Calculated properties

crystal  space group  functional  remark  result
orthorhombic AuPd  Pmmn  vdW-DF3-opt1  -  cell volume (Z = 2) 64.04 Å³; volume per atom 16.01 Å³
rhombohedral rubidium chlorate  R3m  AM05  it relaxed far from the starting structure  cell volume (hexagonal axes) 299.2 Å³; number of atoms in the cell 15; volume per atom 19.95 Å³
trigonal Mn3Ac2O9  P-3m1  r²SCAN  -  cell volume (Z = 1) 166.3 Å³; volume per atom 11.88 Å³
triclinic Mg3Hf4Zr2  P-1  HSE  -  cell volume 207.5 Å³; number of atoms in the cell 9
Mn3FeSi4  R3  GGA-PBE  -  cell volume (hexagonal axes, Z = 3) 275.4 Å³; volume per atom 11.48 Å³
tetragonal Ta2NbPt  P42/mmc  r²SCAN  -  cell volume (Z = 2) 137.8 Å³
tetragonal AlHf4N4  I4/m  HSE  -  cell volume (Z = 2) 220.4 Å³; volume per atom 12.24 Å³
Fe3Ge  Immm  r²SCAN  -  cell volume 98.32 Å³; number of atoms in the cell 8
Mg3Cd5S8  R3m  r²SCAN  -  cell volume (hexagonal axes) 1169 Å³; number of atoms in the cell 48
Ga3AlSbP2N  Pmm2  r2SCAN+SOC  -  cell volume (Z = 1) 152.4 Å³
hexagonal Zr2RuN  P63/mmc  GGA-PBEsol  -  cell volume 118.1 Å³; number of formula units Z 2
rhombohedral As2Te2S  R3m  MACE-MPA-0+D3(BJ) (machine-learned potential)  -  cell volume (hexagonal axes) 365.4 Å³; number of atoms in the cell 15
monoclinic PdCrSe3  P21/m  r2SCAN+rVV10  -  cell volume 1569 Å³; number of formula units Z 16; volume per atom 19.61 Å³
orthorhombic Pb4SSe3  Imma  SevenNet-l3i5 (machine-learned potential)  -  cell volume 938.5 Å³; number of formula units Z 4
orthorhombic PdS2  Pbca  r2SCAN+rVV10  -  cell volume (12 atoms) 228.8 Å³; volume per atom 19.06 Å³
monoclinic Pb2CdSnTe4  P2/m  GGA-PBEsol  -  cell volume 249.1 Å³; number of atoms in the cell 8
Zr8CoNi3Pd4Sn8  I-4m2  r²SCAN  -  cell volume 973.4 Å³; number of atoms in the cell 48; volume per atom 20.28 Å³
monoclinic Au2CdSiSeTe3  Cm  r²SCAN  -  cell volume (Z = 2) 468.2 Å³; volume per atom 29.26 Å³
monoclinic Li2ZnSnSe2S2  P21  r²SCAN  -  cell volume 370.4 Å³; number of atoms in the cell 16
orthorhombic Hf2SnN4  Cmcm  PET-OMAD-S (machine-learned potential)  -  cell volume 335.8 Å³; number of atoms in the cell 28
rhombohedral RhPdCu2ZnAl3  R3m  HSEsol  -  cell volume (hexagonal axes) 313.7 Å³; number of atoms in the cell 24; volume per atom 13.07 Å³
hexagonal Mg2PdGa3  P63/mmc  r²SCAN  -  cell volume (Z = 2) 201.2 Å³
InCu3O2  Pmma  GGA-PBE  -  cell volume (Z = 2) 194.9 Å³
orthorhombic W3Zn2CdMg6  Fmmm  r²SCAN  -  cell volume 825.4 Å³; number of atoms in the cell 48; volume per atom 17.20 Å³
cubic potassium hexafluorogermanate  Fm-3m  MS-B86bl  -  cell volume 631.1 Å³; number of atoms in the cell 36
tetragonal Sr4Bi2S  I4/mmm  HSE  -  cell volume (14 atoms) 530.4 Å³
monoclinic Cu8Zn3  C2/m  r²SCAN  -  cell volume 263.1 Å³; number of atoms in the cell 22; volume per atom 11.96 Å³
tetragonal Ta3Ge5  P4/mmm  PET-OMAD-S (machine-learned potential)  -  cell volume 131.7 Å³; number of formula units Z 1
wolframite-type gallium niobate  -  r²SCAN  -  cell volume 127.7 Å³; number of formula units Z 2
hexagonal LiAlB4  P6/mmm  r²SCAN  -  cell volume 51.90 Å³; number of atoms in the cell 6
hexagonal MoTe  P63/m  r²SCAN  -  cell volume (24 atoms) 1050 Å³
rhombohedral HgBe4STe4  R3m  HSEsol  -  cell volume (hexagonal axes) 672.5 Å³; number of atoms in the cell 30